Computed values

DFT (r2SCAN) run on L11 PtCu finished: unit cell volume (hexagonal axes) = 81.71 Å³, number of formula units Z = 3, volume per atom = 13.62 Å³
DFT-PBEsol run on Cs₂AgCuBr₆ (#139) finished: unit cell volume = 605.1 Å³, number of atoms in the cell = 20
DFT-PBE run on xenotime-type EuAsO₄ finished: cell volume (24 atoms) = 343.7 Å³, volume per atom = 14.32 Å³
MACE-MPA-0 (machine-learned potential) run on Mn₂PtB₂ (#65) (remark: doubtful: it relaxed to a cell whose proportions differ from the given one's by over 8%) finished: volume of the conventional unit cell (10 atoms) = 97.30 Å³, volume per atom = 9.730 Å³
hybrid DFT (HSE06) run on OsSeS (P213) finished: unit cell volume = 192.4 Å³, number of atoms in the cell = 12
PBEsol+D3(BJ) run on 2H-GaAs finished: volume of the conventional unit cell (Z = 2) = 89.69 Å³
DFT (LDA) run on Cd₂AsCl (#160) finished: volume of the conventional unit cell (hexagonal axes) = 327.9 Å³, number of atoms in the cell = 12, volume per atom = 27.32 Å³
DFT (LDA) run on NbN (#225) (remark: doubtful: the pseudopotential, basis or grid may have caused an error) finished: unit cell volume (8 atoms) = 84.72 Å³
r2SCAN+rVV10 run on La₄SiSeS₂ (#10) finished: cell volume V = 218.6 Å³, number of atoms in the cell = 8, volume per atom = 27.33 Å³
SG4 run on Ru₆Al₅Sn (#65) finished: unit cell volume = 328.7 Å³, number of formula units Z = 2
SCAN run on MgSiO3 (Fddd) finished: cell volume V = 743.2 Å³, number of atoms in the cell = 80
DFT (r2SCAN) run on Ca2SnF8 (C2/m) finished: unit cell volume (Z = 2) = 304.2 Å³
DFT (r2SCAN) run on Tl₂CdRuO₆ (#146) finished: volume of the conventional unit cell (hexagonal axes, Z = 3) = 393.3 Å³
DFT (r2SCAN) run on Y₂MoO₆ (#12) finished: unit-cell volume (Z = 4) = 467.3 Å³
DFT (r2SCAN) run on CuNbS2 (P63mc) finished: unit cell volume = 130.9 Å³, number of atoms in the cell = 8, volume per atom = 16.36 Å³
DFT-PBEsol run on SrSiS₃ (#221) finished: conventional cell volume = 98.43 Å³, number of formula units Z = 1, volume per atom = 19.69 Å³
DFT (r2SCAN) run on W₂MoMn₃B₄ (#38) finished: cell volume (20 atoms) = 205.2 Å³, volume per atom = 10.26 Å³
DFT-PBEsol run on BaPbHf₂O₆ (#123) finished: cell volume V = 141.7 Å³, number of atoms in the cell = 10
DFT (LDA) run on Cs₂PtI₆ (#225) finished: cell volume (36 atoms) = 1327 Å³, volume per atom = 36.85 Å³
DFT (r2SCAN) run on YScInN₃ (#156) finished: volume of the unit cell = 77.16 Å³, number of atoms in the cell = 6
DFT (r2SCAN) run on rock-salt LaS (Fm-3m) finished: volume of the conventional unit cell (Z = 4) = 204.3 Å³
MACE-MPA-0 (machine-learned potential) run on BaGeAs (#187) finished: cell volume V (3 atoms) = 86.57 Å³
DFT-PBEsol run on Ba₂SrRuSe₆ (#148) finished: unit cell volume (hexagonal axes, Z = 3) = 835.6 Å³
DFT (r2SCAN) run on Ta₃NbGa₂C₂ (#156) finished: conventional cell volume = 113.9 Å³, number of formula units Z = 1